Calculated properties

Q: What does PET-OMat-S (machine-learned potential) give for MnAu9Cu2 intermetallic in P4/mmm, No. 123 (remark: without LO-TO splitting)?
A: The ω_max(Γ) is 155 cm⁻¹.

Task: estimate the dielectric-dependent PBE0 result for the GaN–amorphous Nb0.8Ta0.2O2.5 interface (remark: a learned potential made the glass).
Answer: calculated E_g of the dielectric 5.124 eV

Q: What does r2SCAN give for K2Ba3HgAs2S2 in P-3m1?
A: The E_form is -1.3 eV/atom.

Task: estimate the r2SCAN result for Ba2Ir2InSn3 intermetallic in Cm, No. 8.
Answer: NN Ir–Sn separation 2.72 Å, NN Ir–In separation 2.78 Å and NN Ba–Ir separation 3.39 Å

Task: estimate the r2SCAN result for zinc beryllium sulfide (ZnBeS2) in Cm, No. 8 (at 300 K).
Answer: cubic-to-harmonic force ratio in percent at classical thermal displacements 18, Γ_4ph as a percentage of Γ_total for heat-carrying phonons 6 and percentage contribution of tunneling to thermal conductivity 0.00

Q: What does r2SCAN give for calcium nickel germanide (Ca3Ni2Ge4) in C2/m, No. 12?
A: The spectral reflectance R(λ) at 450 nm is 40 %, the spectral reflectance R(λ) at 550 nm is 44 %, the spectral reflectance R(λ) at 633 nm is 47 % and the spectral reflectance R(λ) at 650 nm is 48 %.

Q: What does PBEsol give for Ag3SO4F in P-43m, No. 215 (-1.2% biaxial strain in the (001) plane)?
A: The m_h* (harmonic average over directions) is 1.318 m_e, the strain-induced change in total energy is 0.408 meV atom⁻¹ and the ⟨σ_∥⟩ (tension positive) is -0.366 GPa.

Q: What does HSE06 give for a (10-1) slab of barium tin phosphide (Ba3Sn2P4) in P2_1/c, No. 14 (outermost layer Sn, subsurface P, from the bulk band edges)?
A: The valence band maximum below the vacuum level is 4.0 eV.

Q: What does HSE06 give for calcium manganese nitride (Ca3MnN3) in P6_3/m, No. 176?
A: The calculated electronic band gap is 1.3 eV.

Task: estimate the r²SCAN+rVV10 result for barium gadolinium sulfide (BaGd2S4) in Pnma, No. 62.
Answer: first moment of the normalized barium partial phonon density of states 92 cm⁻¹, first moment of the normalized gadolinium partial phonon density of states 108 cm⁻¹ and first moment of the normalized sulfur partial phonon density of states 219 cm⁻¹

Q: What does PBEsol+D3(BJ) give for ordered CdSe0.5Te0.5 in P4/nmm, No. 129?
A: The mean density of states in a window of roughly ±0.2 eV centred on E_F is 0.368 states/eV per atom.

Task: estimate the PBEsol result for W4Fe5Ge in P4/mmm (remark: doubtful: two programs disagree under PBEsol).
Answer: n at 589 nm 3.815, extinction coefficient at 589 nm 3.720 and extinction coefficient at 193 nm 2.852